Simulation summary

PbHoInBr6 (space group P-31c); r2SCAN+rVV10; distance to the next valence band 0.00 eV
Rb3AsF6 (space group R3); DFT (r2SCAN); distance to the next valence band 1.76 eV
K2NaInI4 (space group P2/m); r2SCAN+rVV10; distance to the next valence band 1.29 eV
CsRh3S5 (space group C2/m); DFT (r2SCAN); distance to the next valence band 0.14 eV
Ba2Hg(BO3)2 (space group C2/m); DFT (r2SCAN); distance to the next valence band 0.42 eV
RbLiZrF6 (space group P-31c); DFT (r2SCAN); distance to the next valence band 0.00 eV
Cs3RbCl4 (space group Cmmm); r2SCAN+rVV10; distance to the next valence band 0.00 eV
BaMgH3F (space group Cmcm); DFT (r2SCAN); distance to the next valence band 1.67 eV